Computed values

We ran HSE06+D3(BJ) on trigonal TiReSSe3 (#156) (remark: another spin order may be lower) and found that its total magnetic moment is 0.90 μB/formula unit.
We ran HSE on tetragonal YMn2B2 (#139) (remark: other calculations of this phase find no net moment) and found that its total magnetic moment is 4.61 μB/formula unit.
When HfPdGa2 (Pnma) is calculated with r²SCAN, the total magnetic moment is 0.00 μB/formula unit.
We ran r²SCAN on Hf2MnSe4 (C2/m) (remark: another spin order may be lower) and found that its total magnetic moment is 4.08 μB/formula unit.
We ran r2SCAN+rVV10 on trigonal Sn2B2O3Te2 (#143) and found that its total magnetic moment is 0.00 μB/formula unit.
When Rb6KO (C2/c) is calculated with r²SCAN, the total magnetic moment is 0.00 μB/formula unit.
We ran r²SCAN on rhombohedral AuCu3V4O12 (#148) (remark: another spin order may be lower) and found that its total magnetic moment is 2.2 μB/formula unit.
We ran r2SCAN+U on AgMo2O2(PO4)(P2O7) (P21/c) and found that its total magnetic moment is 0.00 μB/formula unit.
When orthorhombic InGaAs2 (#33) is calculated with r2SCAN+rVV10, the total magnetic moment is 0.00 μB/formula unit.
When rhombohedral Sr2Ir3Zn14 (#166) is calculated with r²SCAN, the total magnetic moment is 0.00 μB/formula unit.
We ran r2SCAN+U on Li5VO2F4 (P31m) and found that its total magnetic moment is 0.00 μB/formula unit.
We ran r²SCAN on orthorhombic ZrMnSi2 (#55) and found that its total magnetic moment is 0.00 μB/formula unit.
We ran HSE on LiPO3 (P-1) and found that its total magnetic moment is 0.00 μB/formula unit.
When trigonal SrCaAu2As2 (#164) is calculated with r2SCAN+rVV10, the total magnetic moment is 0.00 μB/formula unit.
We ran HSE on cubic NiO (#225) (remark: not the ground state) and found that its total magnetic moment is 2.00 μB/formula unit.
When cubic Cs2KYF6 (#225) is calculated with GGA-PBE, the total magnetic moment is 0.00 μB/formula unit.